DFT results

1. SiGe(110)/PaOBr₃(001) interface: r²SCAN+rVV10 with HSE06 band edges valence band lineup (film measured from the substrate) 1.97 eV, conduction band lineup (film measured from the substrate) 0.17 eV
2. barium lead uranium sulfide Ba₃PbUS₆ (R3̄c): r²SCAN+rVV10 hull distance 0.0 meV atom⁻¹, atomization energy per atom 5.10 eV/atom, ρ_calc 5.50 g/cm^3, formation energy per atom including spin-orbit coupling -1.966 eV/atom